HSE06, with r2SCAN's spin-orbit correction gives TlIn3S5 [C2/m] a calculated photodiode E<sub>g</sub> of 2.50 eV.